DFT results

According to DFT (r2SCAN), Ba3Au3Al (C2/m) has a calculated SOC-corrected band gap of 0.00 eV.
According to DFT (r2SCAN), SrZr(PO4)2 (P-1) has a B/G of 1.51, a longitudinal wave speed cL of 5.86 km s⁻¹, a transverse sound velocity of 3.48 km s⁻¹, an average sound speed v_avg of 3.85 km s⁻¹, a Debye temperature TD of 487 K and a minimum lattice thermal conductivity of 1.3 W/m·K.
According to DFT (r2SCAN), Yb2Co2SiC (Immm) has an ωp of 1.73 eV, an rms band velocity at the Fermi level of 1.17 ×10⁵ m/s, a product of resistivity and mean free path of 26.1 ×10⁻¹⁶ Ω m², a smallest intraband plasma frequency of 0.85 eV, a maximum plasma energy ħω_p of 2.27 eV and a resistivity–mean free path product along the best axis of 18.1 ×10⁻¹⁶ Ω m².
At the r2SCAN+rVV10 level, F-43m CdTe(110) on I-42d ZnGeP2(110) shows a work of separation W_sep of 0.548 J/m², a smallest cross-interface atomic separation of 2.45 Å and an interfacial dipole of -0.618 eV.
At the DFT (r2SCAN) level, intermetallic Sc3VFe8 (R3m) shows a partial DOS of Sc 3d states at EF per eV and Sc atom of 0.28, a partial DOS of V 3d states at EF per eV and V atom of 0.50 and a partial DOS of Fe 3d states at EF per eV and Fe atom of 0.42.
At the hybrid DFT (HSE06) level, KLiFe2Cl8 (C2/m) shows a largest magnitude of the magnetisation integrated over one Fe-centred atomic sphere of 3.94 μ_B and a largest magnitude of the magnetisation integrated over one Cl-centred atomic sphere of 0.15 μ_B.
According to r2SCAN+rVV10 with HSE06 band edges, Ga on Mo's site in 2H-MoS2 (P63/mmc) (remark: further charges may be stable) has a number of unpaired spins in charge state 0 of 1.
According to DFT (r2SCAN), Hf2ZrNiCu2Ga3 (Amm2) has a volume-normalised absorption cross-section of a small spherical particle in water over 400–700 nm of 13 μm²/μm³ and a volume-normalised absorption cross-section of a small spherical particle in water over 700–1350 nm of 4.8 μm²/μm³.
According to hybrid DFT (HSE06), Ba3SrZn2W2O12 (R3m) has an optical dielectric constant of 4.28, a refractive index of 2.07, a double refraction of 0.001, a reflectance R (hν < Eg) of 0.121 and an electronic part of the polarisability (αel) of 32.9 Å³ per formula unit.
According to DFT (r2SCAN), intermetallic Ti5Co6In (Cmmm) (remark: metallic, and in good metals electrons carry most of the heat) has a B/G of 1.69, a longitudinal wave speed cL of 6.31 km s⁻¹, a transverse sound velocity of 3.63 km s⁻¹, an average sound speed v_avg of 4.03 km s⁻¹, a Debye temperature TD of 503 K and a minimum lattice thermal conductivity of 1.3 W/m·K.
According to DFT (r2SCAN), intermetallic Pd12Pt3Cu (P4/mmm) has a dNN(Pd–Cu) of 2.71 Å, a Pd–Pd nearest-neighbor distance of 2.71 Å and a dNN(Pd–Pt) of 2.76 Å.
According to LDA against the same mixture relaxed again, Li2Ca9Ni2Pd5N4 (Pmm2) (compare: mixture) has a ΔE_LDA vs. competing-phase mixture of 78 meV per atom.
According to DFT-LDA, GeSi3 (P2/m) has a wavenumber of the lowest-lying optical phonon at the Brillouin zone centre (negative if imaginary) of 70.20 cm^-1.
At the DFT (r2SCAN) level, D023-ZrGa3 shows a ħω_ph at 50% of cumulative ρ(77 K) of 15 meV.
According to DFT (r2SCAN), Mg3GeN (Pm-3m) has an enthalpy of formation of -0.52 eV/atom.
At the DFT (PBEsol) level, KNaTa2O6 (potassium sodium tantalum oxide) (Fm-3m) (under biaxial strain of -4.5% in the (001) plane) shows a wavenumber of the lowest-lying optical phonon at the Brillouin zone centre (negative if imaginary) of -241.2 cm^-1.
At the DFT (r2SCAN) level, Mg at the Zn position neighboring N at the O position in InGaZnO4 (indium gallium zinc oxide) (P2/m) (chemically ordered alloy) shows a (0/−1) level relative to the valence band maximum of 1.19 eV.
At the DFT (r2SCAN) level, Cu2Si2As3P (C2) shows a principal EFG component Vzz at the P site of 4.66 ×10²¹ V/m² and an asymmetry parameter η of the P EFG tensor of 0.80.
At the r2SCAN+rVV10 level, Ba5RhBr5 (C2/m) shows an energy separation to the next valence band of the same spin of 0.07 eV.
At the DFT (r2SCAN) level, CeTiGe (cerium titanium germanide) (P4/nmm) (remark: doubtful) shows a cell volume per atom of 22.7 A^3/atom.
At the r2SCAN with HSE06 band edges level, Al vacancy in Ca3Al2O6 (I4/mmm) shows a no-phonon line energy for electron trapping by the defect in charge state -2 of 2.82 eV, a reorganization energy for electron capture by the q = -2 defect of 1.34 eV, an average vibrational quantum for electron capture by a centre of charge -2 of 67 meV, a lower-bound Huang-Rhys factor for capture of an electron by the defect with charge -2 of 20.0, a classical barrier for electron capture by multiphonon emission at a center of charge -2 of 0.41 eV and a peak emission energy Eem for electron capture at charge -2 (if radiative) of 1.48 eV.
At the r2SCAN+rVV10 level, B17H17S2 (P-1) shows an electron effective mass along a direction 20° from the reciprocal axis c* of 3.0 m_0, an effective mass of electrons at an angle of 5° to the crystallographic b axis of 5.0 m_0 and an electron effective mass at 32° from the a axis of 29 m_0.
According to DFT (r2SCAN), TaGe2 (tantalum germanide) (Fddd) has a B0 of 155 GPa.
According to r2SCAN+U, MgMn5O8 (I-4m2) has a formation energy relative to the convex hull of 2 meV per atom and a ρ of 4.55 g cm⁻³.
At the G₀W₀@r2SCAN level, CoSb2-type RhP2 (start: r²SCAN) shows a min. Eg^dir (G0W0, r2SCAN start) of 1.25 eV and a difference between the direct and fundamental band gaps (G0W0 from r2SCAN) of 0.39 eV.
At the SCAN+rVV10 level, Nb3InN (niobium indium nitride) (Cmcm) shows a near-Fermi-level density of states (DOS, window half-width ≈ 0.2 eV) of 0.661 states/eV per atom.
According to DFT (r2SCAN), Sc2Mg3In (Fmmm) has an ωp of 3.73 eV, an rms band velocity at the Fermi level of 4.24 ×10⁵ m/s, a product of resistivity and mean free path of 16.2 ×10⁻¹⁶ Ω m², a smallest intraband plasma frequency of 2.82 eV, a maximum plasma energy ħω_p of 4.90 eV and a resistivity–mean free path product along the best axis of 10.4 ×10⁻¹⁶ Ω m².
At the hybrid DFT (HSE06) level, C6H17Ag2N3O5S2 (P21) shows a calculated smallest direct gap of 3.37 eV and a calculated SOC-corrected band gap of 3.34 eV.
At the HSE06 with spin–orbit coupling level, holes in the valence band of α-Hg2MoO4 shows a maximum S²σ/τ at room temperature for abs(S) ≥ 100 μV/K of 11 ×10¹⁰ W/(m K² s).
At the DFT (r2SCAN) level, intermetallic Mg4PdGa (I422) shows a partial DOS of Pd 4d states at EF per eV and Pd atom of 0.13, a partial DOS of Ga 4s states at EF per eV and Ga atom of 0.076 and a partial DOS of Ga 4p states at EF per eV and Ga atom of 0.43.
At the DFT (PBEsol) level, the (10-10) surface of LaRuZn (P-62m) (6.0 Å film) shows a surface energy per unit area of 1.25 J/m².
At the r2SCAN+U level, Ag2PuF6 (Immm) shows a magnitude of the Pu spin magnetic moment with spin-orbit coupling of 3.41 μ_B and a net μ_spin (SOC) of 3.85 μB per formula unit.